Computed values

We ran r²SCAN with spin–orbit coupling on rhombohedral CrRbF₆ (R3̄) and found that its local orbital moment on Cr for spin quantisation along the c axis is -0.005 μB and its local orbital moment on Cr for spin quantisation along the a axis is -0.038 μB.

We ran r²SCAN with spin–orbit coupling on Li2AgHgF8 (P-1) and found that its m_orb(Hg) for M ∥ [−0.95 1 −0.02] is 0.059 μB and its m_orb(Hg) for M ∥ [1 0.91 −0.99] is 0.061 μB.

When VNi6Zn (P4/mmm) is calculated with r²SCAN with spin–orbit coupling, the local orbital moment on V for spin quantisation along the c axis is -0.002 μB and the local orbital moment on V for spin quantisation along the a axis is -0.001 μB.

We ran r²SCAN with spin–orbit coupling on tetragonal In₂CuRh₄Mn (P4/mmm) and found that its orbital magnetic moment of rhodium with spins along the b axis is -0.007 μB and its local orbital moment on Rh for spin quantisation along the c axis is -0.005 μB.

When hexagonal In₂FeHf₆ (P6̄2m) is calculated with r²SCAN with spin–orbit coupling, the Fe orbital moment for magnetization along [120] is 0.030 μB.

We ran r²SCAN with spin–orbit coupling on rhombohedral CoFe₃Hf₂ (R3̄m) and found that its local orbital moment on Co for spin quantisation along the c axis is 0.114 μB, its local orbital moment on Fe for spin quantisation along the a axis is 0.057 μB and its local orbital moment on Co for spin quantisation along the a axis is 0.076 μB.

When NiRhCuZn (F-43m) is calculated with r²SCAN with spin–orbit coupling, the local orbital moment on Ni for spin quantisation along the a axis is 0.029 μB and the local orbital moment on Rh for spin quantisation along the a axis is 0.017 μB.

When tetragonal PtIrNi₂ (P4/mmm) is calculated with r²SCAN with spin–orbit coupling, the local orbital moment on Ni for spin quantisation along the c axis is 0.039 μB.

When cubic SnPdCoSc (F4̄3m) is calculated with r²SCAN with spin–orbit coupling, the local orbital moment on Co for spin quantisation along the c axis is 0.060 μB, the local orbital moment on Pd for spin quantisation along the c axis is 0.008 μB, the local orbital moment on Co for spin quantisation along the a axis is 0.061 μB and the local orbital moment on Pd for spin quantisation along the a axis is 0.000 μB.

When tetragonal VCs₃Br₇ (P4/mbm) is calculated with r²SCAN with spin–orbit coupling, the local orbital moment on V for spin quantisation along the c axis is -0.024 μB and the local orbital moment on V for spin quantisation along the a axis is -0.030 μB.

We ran r²SCAN with spin–orbit coupling on cubic AlV₆Sb (Pm3̄) and found that its local orbital moment on V for spin quantisation along the a axis is -0.004 μB.

When orthorhombic CoFe₁₀VY (Imm2) is calculated with r²SCAN with spin–orbit coupling, the local orbital moment on V for spin quantisation along the a axis is -0.029 μB, the local orbital moment on Co for spin quantisation along the a axis is 0.074 μB, the local orbital moment on V for spin quantisation along the c axis is -0.030 μB and the local orbital moment on Co for spin quantisation along the c axis is 0.062 μB.

We ran r²SCAN with spin–orbit coupling on tetragonal Co₄FeHf₅ (P4/mmm) and found that its local orbital moment on Fe for spin quantisation along the a axis is 0.024 μB.

When tetragonal Pd₃Ti₂Zr (P4/mmm) is calculated with r²SCAN with spin–orbit coupling, the local orbital moment on Ti for spin quantisation along the c axis is -0.005 μB and the local orbital moment on Ti for spin quantisation along the a axis is -0.001 μB.

When tetragonal Al₂CuRh₄Cr (P4/mmm) is calculated with r²SCAN with spin–orbit coupling, the local orbital moment on Rh for spin quantisation along the a axis is 0.003 μB and the local orbital moment on Rh for spin quantisation along the c axis is 0.002 μB.

When La2CoCuAu (Cmcm) is calculated with r²SCAN with spin–orbit coupling, the local orbital moment on Co for spin quantisation along the c axis is 0.067 μB and the orbital magnetic moment of cobalt with spins along the b axis is 0.063 μB.

We ran r²SCAN with spin–orbit coupling on tetragonal NiMnLaP₂ (I4̄m2) and found that its local orbital moment on Ni for spin quantisation along the c axis is 0.004 μB and its local orbital moment on Ni for spin quantisation along the a axis is 0.009 μB.

When tetragonal AlPtFe₂ (P4/mmm) is calculated with r²SCAN with spin–orbit coupling, the Pt orbital moment for magnetization along [110] is 0.043 μB.

When tetragonal AlCo₁₄ (P4₂/mnm) is calculated with r²SCAN with spin–orbit coupling, the local orbital moment on Al for spin quantisation along the a axis is -0.003 μB.

We ran r²SCAN with spin–orbit coupling on monoclinic HfCrCuS₄ (Cm) and found that its orbital magnetic moment of copper with spins along the b axis is 0.001 μB and its m_orb(Cu) for M ∥ [−0.06 0 1] is 0.003 μB.

We ran r²SCAN with spin–orbit coupling on hexagonal GaMnV (P6₃/mmc) and found that its local orbital moment on V for spin quantisation along the c axis is -0.023 μB and its local orbital moment on V for spin quantisation along the a axis is -0.023 μB.

When rhombohedral Co₂FeLa (R3̄m) is calculated with r²SCAN with spin–orbit coupling, the local orbital moment on Fe for spin quantisation along the c axis is 0.057 μB, the local orbital moment on Co for spin quantisation along the c axis is 0.064 μB and the local orbital moment on Co for spin quantisation along the a axis is 0.072 μB.

We ran r²SCAN with spin–orbit coupling on LaAg6F12 (R-3) and found that its local orbital moment on Ag for spin quantisation along the c axis is 0.098 μB and its local orbital moment on Ag for spin quantisation along the a axis is 0.070 μB.

When monoclinic Zn₂Co₂La (C2/m) is calculated with r²SCAN with spin–orbit coupling, the orbital magnetic moment of cobalt with spins along the b axis is 0.063 μB.

When tetragonal In₂Cu₂PdFeZr₂ (P4̄m2) is calculated with r²SCAN with spin–orbit coupling, the local orbital moment on Fe for spin quantisation along the c axis is 0.042 μB and the local orbital moment on Fe for spin quantisation along the a axis is 0.042 μB.

When orthorhombic Zn₄VTi₃ (Pmmm) is calculated with r²SCAN with spin–orbit coupling, the orbital magnetic moment of vanadium with spins along the b axis is -0.026 μB and the local orbital moment on V for spin quantisation along the c axis is -0.026 μB.

We ran r²SCAN with spin–orbit coupling on orthorhombic PtRuNiV (Pmmm) and found that its local orbital moment on V for spin quantisation along the a axis is -0.012 μB.

When tetragonal CrGeON (P4/mmm) is calculated with r²SCAN with spin–orbit coupling, the local orbital moment on Cr for spin quantisation along the a axis is -0.025 μB.

We ran r²SCAN with spin–orbit coupling on tetragonal Fe₂MnTi (P4/mmm) and found that its local orbital moment on Ti for spin quantisation along the c axis is -0.015 μB.